When LiHgCd₂ (Cmcm) is calculated with PET-OMAD, quasi-harmonic to first order, at constant pressure (on a structure that the potential relaxed and DFT didn't), the molar heat capacity C_p at 300 K using a machine-learning force field is 104.4 J/(mol K).
When CoAs (Pnma) is calculated with a learned potential, quasi-harmonic to first order, at constant pressure, on a structure that the potential relaxed and DFT didn't, the molar heat capacity C_p at 300 K using a machine-learning force field is 47.0 J/(mol K).
We ran PET-OMAD, quasi-harmonic to first order, at constant pressure (on a structure that the potential relaxed and DFT didn't) on MgAlHf₂N₄ (I4̄m2) and found that its molar heat capacity C_p at 300 K using a machine-learning force field is 152.8 J/(mol K).
When Li₂Mg₄Hf₉N₁₄ (P3̄m1) is calculated with a learned potential, quasi-harmonic to first order, at constant pressure, on a structure that the potential relaxed and DFT didn't, the molar heat capacity C_p at 300 K using a machine-learning force field is 557 J/(mol K).
When Hf₆CoBi₂ (P6̄2m) is calculated with PET-OMAD, quasi-harmonic to first order, at constant pressure (on a structure that the potential relaxed and DFT didn't), the molar heat capacity C_p at 300 K using a machine-learning force field is 218.7 J/(mol K).
When Li4UO5 (I4/m) is calculated with PET-OMat, quasi-harmonic to first order, at constant pressure, on a structure that the potential relaxed and DFT didn't, the molar heat capacity C_p at 300 K using a machine-learning force field is 209 J/(mol K).
When CdMnOF2 (Cc) is calculated with a learned potential, quasi-harmonic to first order, at constant pressure, on a structure that the potential relaxed and DFT didn't, the molar heat capacity C_p at 300 K using a machine-learning force field is 108.5 J/(mol K).
We ran a learned potential, quasi-harmonic to first order, at constant pressure, on a structure that the potential relaxed and DFT didn't on Zr₂CuSb₃ (P4̄m2) and found that its molar heat capacity C_p at 300 K using a machine-learning force field is 146.4 J/(mol K).
When Hf₂Si (I4/mcm) is calculated with PET-OMAD, quasi-harmonic to first order, at constant pressure (on a structure that the potential relaxed and DFT didn't), the molar heat capacity C_p at 300 K using a machine-learning force field is 70.8 J/(mol K).
When KPd₅P₃ (Cmcm) is calculated with a learned potential, quasi-harmonic to first order, at constant pressure, on a structure that the potential relaxed and DFT didn't, the molar heat capacity C_p at 300 K using a machine-learning force field is 214.2 J/(mol K).
When LuCuBC (P4/nmm) is calculated with a learned potential, quasi-harmonic to first order, at constant pressure, on a structure that the potential relaxed and DFT didn't, the molar heat capacity C_p at 300 K using a machine-learning force field is 79.6 J/(mol K).
When MoSiP (C2/m) is calculated with PET-OMAD, quasi-harmonic to first order, at constant pressure (on a structure that the potential relaxed and DFT didn't), the molar heat capacity C_p at 300 K using a machine-learning force field is 64.8 J/(mol K).
When Li₂YIn (Fm3̄m) is calculated with a learned potential, quasi-harmonic to first order, at constant pressure, on a structure that the potential relaxed and DFT didn't, the molar heat capacity C_p at 300 K using a machine-learning force field is 90.4 J/(mol K).
When Yb₂InGe₂ (P4/mbm) is calculated with a learned potential, quasi-harmonic to first order, at constant pressure, on a structure that the potential relaxed and DFT didn't, the molar heat capacity C_p at 300 K using a machine-learning force field is 125.5 J/(mol K).
We ran PET-OMAD, quasi-harmonic to first order, at constant pressure (on a structure that the potential relaxed and DFT didn't) on Zr₈MoTc (P4/m) and found that its molar heat capacity C_p at 300 K using a machine-learning force field is 242 J/(mol K).
We ran PET-OMat, quasi-harmonic to first order, at constant pressure (on a structure that the potential relaxed and DFT didn't) on YbAgAs (P-62m) and found that its molar heat capacity C_p at 300 K using a machine-learning force field is 75.6 J/(mol K).